| crystal | space group | theory | CIELAB lightness L* | a* value | colour coordinate b* | CIELAB chroma C* |
|---|---|---|---|---|---|---|
| Ca2YAg2 | P4/mbm | r²SCAN | 84 | 2 | 0.00 | 2 |
| Co2FeAl | Fm-3m | r²SCAN | 86 | -10 | 9 | 14 |
| Ru3Ir | P63/mmc | r²SCAN | 87 | -3 | -3 | 4 |
| AsTe | I4/mmm | r²SCAN+rVV10 | 90 | 2 | 1 | 3 |